Calculated properties

| Crystal | Symmetry | Functional | non-dissociative N2 adsorption energy with the r2SCAN functional [eV] |
|---|---|---|---|
| ScTc4Ge2 (110) | Pnnm, No. 58 | DFT-r2SCAN | -0.90 |
| WMoCo2B2 (120) | Pmn21, No. 31 | DFT-r2SCAN | -0.83 |